| crystal | symmetry | theory | result |
|---|---|---|---|
| NaNi2P2O8 | P2_1/c | PBE+U | volume of the unit cell (26 atoms) 300.6 Å³; volume per atom 11.56 Å³ |
| Nb2Mo3 | I4/mmm | r²SCAN+D3(BJ)+SOC | volume of the unit cell (Z = 2) 162.4 Å³; volume per atom 16.24 Å³ |
| GaZr3Te3 | P2_1/m | PBEsol | volume of the unit cell 350.1 Å³; number of formula units Z 2 |
| CdS | R3m | PBEsol | volume of the unit cell (hexagonal axes) 1173 Å³; number of formula units Z 24; volume per atom 24.45 Å³ |
| Ba4TeSe3 | Im-3m | MS-PBEl | volume of the unit cell 543.0 Å³; number of atoms in the cell 16; volume per atom 33.94 Å³ |
| NbWS4 | P-6m2 | rVV10 | volume of the unit cell 115.8 Å³; number of formula units Z 1 |
| CaNiOS | Pmmm | PBE | volume of the unit cell (Z = 1) 67.08 Å³ |
| α′-Ag3In | Pm-3m | HSE06 | volume of the unit cell (Z = 1) 74.64 Å³ |
| RbBiZr2O6 | P4/mmm | MACE-MPA-0+D3(BJ) (machine-learned potential) | volume of the unit cell 145.2 Å³; number of formula units Z 1 |
| AuBr | F-43m | PBE+D3 | volume of the unit cell 233.8 Å³; number of formula units Z 4 |
| Gd2USe5 | Pnma | r²SCAN | volume of the unit cell (Z = 4) 802.9 Å³ |
| Zn3Ga5 | R-3m | r²SCAN | volume of the unit cell (hexagonal axes, Z = 3) 400.1 Å³ |